| compound | symmetry | functional | remark | result |
|---|---|---|---|---|
| NiPtSe₄ | P1 | rVV10 | - | unit cell volume 490.0 Å³; number of atoms in the cell 24 |
| Sr4IrAg3 | R-3m | DFT-HSE06 | - | unit cell volume (hexagonal axes, Z = 3) 684.3 Å³; volume per atom 28.51 Å³ |
| NbO₄V | Cmmm | DFT-PBEsol | not the ground state | unit cell volume (Z = 2) 128.9 Å³ |
| BaZn(BO3)F | P-6 | DFT-HSE06 | - | unit cell volume 95.90 Å³; number of atoms in the cell 7 |
| ZnSnBi2 | Pmmn | MACE-MPA-0 (machine-learned potential) | - | unit cell volume 225.8 Å³; number of formula units Z 2 |
| TlCoNbSe3 | P21/m | DFT-r2SCAN | - | unit cell volume 279.1 Å³; number of atoms in the cell 12; volume per atom 23.26 Å³ |
| GeSi₂ | P3̄m1 | WC | - | unit cell volume (Z = 2) 125.8 Å³ |
| N₂Ti₃Zn | P6₃/mmc | DFT-r2SCAN | - | unit cell volume (12 atoms) 142.3 Å³ |
| As₄MgMn₄Zn | I4̄2m | DFT-r2SCAN | - | unit cell volume 418.4 Å³; number of atoms in the cell 20 |
| B₈Hf₅Zn | Pmmm | DFT-r2SCAN | - | unit cell volume (14 atoms) 153.6 Å³; volume per atom 10.97 Å³ |
| Li₂NbO₆Sb | R3̄ | SevenNet-0 (machine-learned potential) | - | unit cell volume (hexagonal axes) 328.7 Å³; number of formula units Z 3 |
| Co | Fm-3m | DFT-PBEsol | - | unit cell volume (4 atoms) 41.74 Å³ |
| C₁₀H₁₄ | P2₁/c | r2SCAN+rVV10 | - | unit cell volume 410.9 Å³; number of formula units Z 2 |
| As₂Sc₇Te₂ | Imm2 | r2SCAN+rVV10 | - | unit cell volume (Z = 2) 481.1 Å³ |
| AgPt₂ | I4/mmm | HISS | - | unit cell volume 94.79 Å³; number of atoms in the cell 6 |
| Hg₂Mg₂SeTe₃ | Pmm2 | DFT-PBE | - | unit cell volume 270.1 Å³; number of formula units Z 1 |
| AsCs₂SeY | P6̄m2 | DFT (LDA) | - | unit cell volume (5 atoms) 197.0 Å³; volume per atom 39.41 Å³ |
| ordered GaAs₀.₄Sb₀.₆ | I4̄m2 | DFT-PBEsol | - | unit cell volume 522.7 Å³; number of atoms in the cell 20 |
| Ti9Zn3CN2 | P-3m1 | r2SCAN+D3(BJ) | - | unit cell volume (Z = 1) 204.4 Å³ |
| Nb₂P₅Ta₂W | R3̄m | PET-OMat-S (machine-learned potential) | - | unit cell volume (hexagonal axes) 486.2 Å³; number of formula units Z 3 |
| C₂₀H₈Cl₂N₄O₄ | P2₁/c | r2SCAN+rVV10 | - | unit cell volume (Z = 2) 801.8 Å³; volume per atom 10.55 Å³ |
| cubic BaO₃Ru | - | AM05 | doubtful | unit cell volume (5 atoms) 63.38 Å³ |
| ZrCuGaSn | P-1 | DFT-HSE06 | - | unit cell volume (4 atoms) 71.60 Å³ |
| Ag₂O₈Te₃ | P2₁2₁2₁ | DFT-r2SCAN | - | unit cell volume 773.8 Å³; number of atoms in the cell 52; volume per atom 14.88 Å³ |